DFT results

ilmenite ZnSnO3, (11-20) surface plane, film thickness 8.0 Å; HSE06; surface energy 1.2 J/m2
BaCuP (space group P63/mmc, No. 194), (10-12) surface plane; r2SCAN+rVV10; surface energy 0.8 J/m2
Hf2CoRhSb2 (space group I-42d, No. 122), (112) surface plane, NM calculation; r2SCAN (remark: may be polar); surface energy 1.9 J/m2
CuTi(PO4)2 (space group P21/m, No. 11), (010) surface plane, top layer O, then O and CuTiP2O4; r2SCAN; surface energy 0.4 J/m2
Zn2SnGeP4 (space group I-4, No. 82), (213) surface plane; r2SCAN (remark: may be polar); surface energy 1.0 J/m2
Ni5Si (space group P4/mmm), (001) surface; r2SCAN; surface energy 2.4 J/m2